At the HSE06 level, ZrBr₂Cl₆ in C2/c shows a calculated band gap of 3.4 eV. At the r2SCAN+rVV10 level, NaPb2ScCl8 in P2/m shows a nearest neighbours (Sc–Cl) of 2.49 Å, a nearest neighbours (Na–Cl) of 2.75 Å and a nearest neighbours (Pb–Cl) of 2.78 Å. At the SevenNet-0 (machine-learned potential) level, CuCdOS in P4/nmm (-0.75% biaxial strain in the (100) plane) shows a lowest optical phonon at the zone centre (negative if imaginary) of 35.42 cm⁻¹. According to r²SCAN, substitutional scandium on the tantalum site in TaTi₆SiC₄ in P6̄m2 (1 in 4) has a lattice constant a of 3.058 Å, a lattice constant c of 18.66 Å, a mean distance from the doped site to its 12 nearest neighbours of 3.067 Å and a change in volume per atom of 0.911 %. At the r²SCAN level, AlBa₂Si in Amm2 shows a mean Bader charge (Ba) of 1.11 e, a mean Bader charge (Al) of -0.07 e and a mean Bader charge (Si) of -2.15 e. At the r2SCAN+rVV10 level, TlCsSiSe₃ in P1̄ shows a field gradient Vzz (Si) of 2.29 ×10²¹ V/m² and a field gradient's asymmetry (Si) of 0.97. According to r²SCAN, OsV₂ in P3̄m1 has a formation energy of -0.4 eV/atom. According to r2SCAN+rVV10 with HSE06 band edges, substitutional europium on the cadmium site in ordered CdTe₀.₇₅Se₀.₂₅ in R3m (site 3a at 0 0 0.74) (remark: further charges may be stable) has a unpaired electrons (charge 0) of 7.